Simulation summary

| Formula | Symmetry | Method | Remark | Result |
|---|---|---|---|---|
| zircon-type HoAsO4 | - | HSE06 hybrid DFT | - | unit-cell volume 310.1 Å³; number of formula units Z 4 |
| Al2Ni2Ge | P-3m1 | BEEF-vdW | - | unit-cell volume 70.23 Å³; number of atoms in the cell 5 |
| HfZr2SiO8 | P-42m | DFT (PBEsol) | - | unit-cell volume (12 atoms) 125.1 Å³ |
| Zr2SnSe3Te3 | P3m1 | r2SCAN+rVV10 | - | unit-cell volume (9 atoms) 256.5 Å³ |
| hexagonal TiZnO3 | - | DFT (PBEsol) | - | unit-cell volume (hexagonal axes) 307.9 Å³; number of formula units Z 6; volume per atom 10.26 Å³ |
| AgNCO | Cmcm | rev-vdW-DF2 | doubtful: it relaxed to a cell whose proportions differ from the given one's by over 8% | unit-cell volume 246.7 Å³; number of formula units Z 4 |
| Hg5Cs2Br2Cl10 | C2/m | r2SCAN meta-GGA | - | unit-cell volume (38 atoms) 1204 Å³ |
| HfAl2CaO6 | I-42m | DFT (PBEsol) | - | unit-cell volume (20 atoms) 193.9 Å³; volume per atom 9.694 Å³ |
| Ni2BaGe | Pmmn | r2SCAN meta-GGA | - | unit-cell volume (8 atoms) 164.0 Å³; volume per atom 20.50 Å³ |
| SiSTe | P2_1/c | DFT-LDA | - | unit-cell volume 326.3 Å³; number of formula units Z 4 |
| Ta2WMoN4 | Pmm2 | r2SCAN meta-GGA | - | unit-cell volume (8 atoms) 83.59 Å³ |
| IrMgLi | Pnma | r2SCAN meta-GGA | - | unit-cell volume (Z = 4) 174.6 Å³ |
| VNaRbI6 | P312 | r2SCAN+U+rVV10 | - | unit-cell volume 380.2 Å³; number of formula units Z 1 |
| CuAgCoTi | P4mm | r2SCAN+rVV10 | - | unit-cell volume 54.38 Å³; number of formula units Z 1; volume per atom 13.60 Å³ |
| Y4PNS2 | P2/m | r2SCAN meta-GGA | - | unit-cell volume 159.9 Å³; number of formula units Z 1 |
| MoNbO5Cl | Pm | r2SCAN+rVV10 | - | unit-cell volume (8 atoms) 124.9 Å³; volume per atom 15.61 Å³ |